Calculated properties

According to r²SCAN+U, Cs₂CuPdO₄ (Amm2) has a per-atom electron population of the occupied Cs(5p) states of 5.9, a normalized first moment of the occupied Cs 5p projected density of states about EF of -7.88 eV, a per-atom electron population of the occupied Cu(3d) states of 9.0, a normalized first moment of the occupied Cu 3d projected density of states about EF of -4.93 eV, a per-atom electron population of the occupied Pd(4d) states of 8.3 and a normalized first moment of the occupied Pd 4d projected density of states about EF of -2.72 eV.

According to r2SCAN, dhcp Sm has a per-atom electron population of the occupied Sm(5d) states of 2.2 and a normalized first moment of the occupied Sm 5d projected density of states about EF of -0.94 eV.

At the r²SCAN+rVV10 level, CaMgSnAs2 (Cmc21) shows a per-atom electron population of the occupied Sn(5s) states of 1.7, a DOS-weighted average of E − E_VBM over occupied Sn 5s states of -6.31 eV, a per-atom electron population of the occupied Sn(5p) states of 2.3, a per-atom electron population of the occupied As(4s) states of 1.7, a DOS-weighted average of E − E_VBM over occupied As 4s states of -10.45 eV and a per-atom electron population of the occupied As(4p) states of 4.5.

At the r2SCAN level, Y₂RhAs (Amm2) shows a per-atom electron population of the occupied As(4p) states of 3.9 and a normalized first moment of the occupied As 4p projected density of states about EF of -3.09 eV.

At the r2SCAN level, BaPd₂In₄ (Pnma) shows a per-atom electron population of the occupied In(5p) states of 2.1 and a normalized first moment of the occupied In 5p projected density of states about EF of -2.87 eV.

At the r2SCAN level, Zr₅Sn₃Se (P6₃/mcm) shows a per-atom electron population of the occupied Zr(4d) states of 3.1, a normalized first moment of the occupied Zr 4d projected density of states about EF of -2.12 eV, a per-atom electron population of the occupied Sn(5s) states of 1.3, a normalized first moment of the occupied Sn 5s projected density of states about EF of -8.01 eV, a per-atom electron population of the occupied Sn(5p) states of 3.0 and a normalized first moment of the occupied Sn 5p projected density of states about EF of -2.77 eV.

According to r2SCAN, LiYCl4 (I41/a) has a per-atom electron population of the occupied Y(4d) states of 1.5, a per-atom electron population of the occupied Cl(3p) states of 5.5 and a DOS-weighted average of E − E_VBM over occupied Cl 3p states of -1.52 eV.

According to r²SCAN+U, Sr₂MnCrO₆ (Fm3̄m) has a per-atom electron population of the occupied Mn(3d) states of 4.8, a normalized first moment of the occupied Mn 3d projected density of states about EF of -4.60 eV, a per-atom electron population of the occupied Cr(3d) states of 4.0, a normalized first moment of the occupied Cr 3d projected density of states about EF of -3.42 eV, a per-atom electron population of the occupied O(2p) states of 5.1 and a normalized first moment of the occupied O 2p projected density of states about EF of -2.98 eV.

According to r²SCAN+rVV10, C₁₅H₁₁AgCl₃N₅O₃ (P1̄) has a per-atom electron population of the occupied Ag(4d) states of 9.9, a DOS-weighted average of E − E_VBM over occupied Ag 4d states of -1.85 eV, a per-atom electron population of the occupied C(2p) states of 2.6, a DOS-weighted average of E − E_VBM over occupied C 2p states of -5.64 eV, a per-atom electron population of the occupied O(2p) states of 4.5 and a DOS-weighted average of E − E_VBM over occupied O 2p states of -3.67 eV.

According to r2SCAN, W8Mn (I4/mmm) has a per-atom electron population of the occupied W(5d) states of 4.9, a normalized first moment of the occupied W 5d projected density of states about EF of -3.03 eV, a per-atom electron population of the occupied Mn(3d) states of 5.6 and a normalized first moment of the occupied Mn 3d projected density of states about EF of -2.47 eV.

According to r²SCAN+U+rVV10, TlMnBr₃ (Pnma) has a per-atom electron population of the occupied Tl(6s) states of 1.9, a DOS-weighted average of E − E_VBM over occupied Tl 6s states of -3.62 eV, a per-atom electron population of the occupied Tl(6p) states of 0.9, a per-atom electron population of the occupied Mn(3d) states of 5.2, a DOS-weighted average of E − E_VBM over occupied Mn 3d states of -3.42 eV and a per-atom electron population of the occupied Br(4p) states of 5.5.

At the r2SCAN level, Mn₅Fe₅Si₆ (Amm2) shows a per-atom electron population of the occupied Mn(3d) states of 6.0, a normalized first moment of the occupied Mn 3d projected density of states about EF of -2.51 eV, a per-atom electron population of the occupied Fe(3d) states of 6.8, a normalized first moment of the occupied Fe 3d projected density of states about EF of -2.81 eV, a per-atom electron population of the occupied Si(3p) states of 3.1 and a normalized first moment of the occupied Si 3p projected density of states about EF of -4.57 eV.

At the r²SCAN+rVV10 level, C14H16CoN6O4S2 (P-1) shows a per-atom electron population of the occupied Co(3d) states of 7.2, a DOS-weighted average of E − E_VBM over occupied Co 3d states of -1.86 eV, a per-atom electron population of the occupied C(2p) states of 2.4, a DOS-weighted average of E − E_VBM over occupied C 2p states of -5.72 eV, a per-atom electron population of the occupied O(2p) states of 4.9 and a DOS-weighted average of E − E_VBM over occupied O 2p states of -4.91 eV.

According to r²SCAN+rVV10, CrNbSe4 (P2/m) has a per-atom electron population of the occupied Cr(3d) states of 4.8, a normalized first moment of the occupied Cr 3d projected density of states about EF of -2.32 eV, a per-atom electron population of the occupied Nb(4d) states of 3.9, a per-atom electron population of the occupied Se(4p) states of 4.4 and a normalized first moment of the occupied Se 4p projected density of states about EF of -2.98 eV.

At the r2SCAN level, Y₂Ni₄In₃ (Cmce) shows a per-atom electron population of the occupied Y(4d) states of 2.1, a normalized first moment of the occupied Y 4d projected density of states about EF of -2.42 eV, a per-atom electron population of the occupied Ni(3d) states of 8.9, a normalized first moment of the occupied Ni 3d projected density of states about EF of -1.78 eV, a per-atom electron population of the occupied In(5s) states of 1.1 and a normalized first moment of the occupied In 5s projected density of states about EF of -6.27 eV.

According to r²SCAN+rVV10, K₂TlInCl₄ (P2/m) has a per-atom electron population of the occupied K(3p) states of 6.0, a DOS-weighted average of E − E_VBM over occupied K 3p states of -12.40 eV, a per-atom electron population of the occupied Tl(6s) states of 1.9, a DOS-weighted average of E − E_VBM over occupied Tl 6s states of -3.58 eV, a per-atom electron population of the occupied Tl(6p) states of 0.8 and a per-atom electron population of the occupied In(5s) states of 1.9.

At the r2SCAN level, Sc₆AuBi₂ (P6̄2m) shows a per-atom electron population of the occupied Bi(6p) states of 4.0 and a normalized first moment of the occupied Bi 6p projected density of states about EF of -3.38 eV.

At the r²SCAN+rVV10 level, C₁₅H₇NO₃ (P2₁) shows a per-atom electron population of the occupied N(2p) states of 3.8 and a DOS-weighted average of E − E_VBM over occupied N 2p states of -5.81 eV.

At the r²SCAN+rVV10 level, SrCa₂Zn₂Si₂ (R3̄m) shows a per-atom electron population of the occupied Zn(3d) states of 10, a normalized first moment of the occupied Zn 3d projected density of states about EF of -7.67 eV, a per-atom electron population of the occupied Si(3p) states of 4.3 and a normalized first moment of the occupied Si 3p projected density of states about EF of -2.32 eV.

At the r2SCAN level, Y4CuGa (C2/c) shows a per-atom electron population of the occupied Y(4d) states of 2.0, a normalized first moment of the occupied Y 4d projected density of states about EF of -1.28 eV, a per-atom electron population of the occupied Cu(3d) states of 9.7, a normalized first moment of the occupied Cu 3d projected density of states about EF of -3.38 eV, a per-atom electron population of the occupied Ga(4s) states of 1.2 and a normalized first moment of the occupied Ga 4s projected density of states about EF of -6.20 eV.

At the r2SCAN level, Ba₄Pd₄In (P4₂/n) shows a per-atom electron population of the occupied Ba(5p) states of 6.0, a normalized first moment of the occupied Ba 5p projected density of states about EF of -14.10 eV, a per-atom electron population of the occupied Pd(4d) states of 9.6, a normalized first moment of the occupied Pd 4d projected density of states about EF of -2.72 eV, a per-atom electron population of the occupied In(5s) states of 1.5 and a normalized first moment of the occupied In 5s projected density of states about EF of -5.48 eV.

At the r²SCAN+rVV10 level, Cs5As2Cl2 (Cmce) shows a per-atom electron population of the occupied Cs(5p) states of 6.0, a DOS-weighted average of E − E_VBM over occupied Cs 5p states of -9.91 eV, a per-atom electron population of the occupied As(4s) states of 1.7, a DOS-weighted average of E − E_VBM over occupied As 4s states of -9.78 eV, a per-atom electron population of the occupied As(4p) states of 4.2 and a DOS-weighted average of E − E_VBM over occupied As 4p states of -1.60 eV.

At the r2SCAN level, Y4Co4Ga (C2/m) shows a per-atom electron population of the occupied Ga(4p) states of 2.6 and a normalized first moment of the occupied Ga 4p projected density of states about EF of -2.61 eV.

At the r²SCAN+U level, CaLaFeVO6 (P1) shows a per-atom electron population of the occupied V(3d) states of 2.9, a DOS-weighted average of E − E_VBM over occupied V 3d states of -3.63 eV, a per-atom electron population of the occupied O(2p) states of 5.0 and a DOS-weighted average of E − E_VBM over occupied O 2p states of -3.46 eV.

At the r2SCAN level, La3Ni3Si (C2/m) shows a per-atom electron population of the occupied Si(3p) states of 3.0 and a normalized first moment of the occupied Si 3p projected density of states about EF of -3.03 eV.

According to r2SCAN, Ti₂TaCo (P4/mmm) has a per-atom electron population of the occupied Ti(3d) states of 2.9, a normalized first moment of the occupied Ti 3d projected density of states about EF of -1.90 eV, a per-atom electron population of the occupied Ta(5d) states of 4.2, a normalized first moment of the occupied Ta 5d projected density of states about EF of -1.91 eV, a per-atom electron population of the occupied Co(3d) states of 7.8 and a normalized first moment of the occupied Co 3d projected density of states about EF of -2.54 eV.

According to r2SCAN, SbP2O7 (Pna21) has a per-atom electron population of the occupied O(2p) states of 5.0 and a DOS-weighted average of E − E_VBM over occupied O 2p states of -3.89 eV.

According to r2SCAN, Y₂Pd₄Ga₃Ge (P4̄m2) has a per-atom electron population of the occupied Ga(4p) states of 2.2, a normalized first moment of the occupied Ga 4p projected density of states about EF of -3.04 eV, a per-atom electron population of the occupied Ge(4s) states of 1.3, a normalized first moment of the occupied Ge 4s projected density of states about EF of -9.12 eV, a per-atom electron population of the occupied Ge(4p) states of 2.9 and a normalized first moment of the occupied Ge 4p projected density of states about EF of -3.53 eV.

According to r2SCAN, Sr2PdO4 (Pbam) has a per-atom electron population of the occupied Pd(4d) states of 7.9, a DOS-weighted average of E − E_VBM over occupied Pd 4d states of -3.58 eV, a per-atom electron population of the occupied O(2p) states of 5.1 and a DOS-weighted average of E − E_VBM over occupied O 2p states of -2.32 eV.

At the r2SCAN level, SrRh₂Si₂ (Fddd) shows a per-atom electron population of the occupied Rh(4d) states of 8.5, a normalized first moment of the occupied Rh 4d projected density of states about EF of -3.56 eV, a per-atom electron population of the occupied Si(3p) states of 2.8 and a normalized first moment of the occupied Si 3p projected density of states about EF of -3.74 eV.

At the r2SCAN level, La₂OSeF₂ (R3̄m) shows a per-atom electron population of the occupied Se(4p) states of 4.7, a DOS-weighted average of E − E_VBM over occupied Se 4p states of -1.00 eV, a per-atom electron population of the occupied F(2p) states of 5.5 and a DOS-weighted average of E − E_VBM over occupied F 2p states of -4.98 eV.

According to r²SCAN+rVV10, Ba₅RhSb₂ (Pbam) has a per-atom electron population of the occupied Sb(5p) states of 4.9 and a normalized first moment of the occupied Sb 5p projected density of states about EF of -1.88 eV.